Calculated properties

When C on Al's site next to La on Al's site in α-Al2O3 (R-3c) is calculated with HSE06 (remark: C_Al–La_Al(-3) has rearranged away from the named sites; the host may rearrange around C_Al(-3)), the E<sub>b</sub> for (C<sub>Al</sub>-La<sub>Al</sub>)<sup>3-</sup> formed from C<sub>Al</sub><sup>3-</sup> + La<sub>Al</sub><sup>0</sup> (positive means attraction) is 0.92 eV.
When monoclinic Cs<sub>3</sub>Br<sub>3</sub>F (C2/m) is calculated with r2SCAN+rVV10, the conduction-band effective mass is 22.00 m_0.
When In2GaAlAs4 (P-4m2) is calculated with PET-OMat-S+D3(BJ) (machine-learned potential), the min. optical phonon freq. at Γ (imag. as negative) is 46.12 cm^-1, the direction-averaged lattice contribution to the thermal conductivity at 300 K is 15.64 W/m-K, the lattice thermal conductivity perpendicular to the c axis at 300 K is 16.96 W/m-K, the phonon thermal conductivity along the c-axis at 300 K is 13.01 W/m-K and the isotropic average of the lattice thermal conductivity tensor at 300 K in the absence of isotopic disorder is 15.69 W/m-K.
When monoclinic Sc<sub>4</sub>Co<sub>2</sub>Sn<sub>5</sub> (P2/m) is calculated with r2SCAN (remark: metallic, and in good metals electrons carry most of the heat), the B/G ratio is 1.66, the longitudinal acoustic velocity is 4.62 km s⁻¹, the speed of sound (transverse waves) is 2.67 km s⁻¹, the average sound velocity is 2.96 km s⁻¹, the Debye temperature is 322 K and the minimum lattice thermal conductivity is 0.74 W/m-K.